monoclinic CaV2O6 [C2/m] | DFT-HSE06 (remark: it relaxed far from the starting structure) | atomic volume: 15.1 A^3/atom
Cu2Ge2AsP3 [Pmn21] | DFT-r2SCAN | enthalpy of formation: -0.07 eV atom⁻¹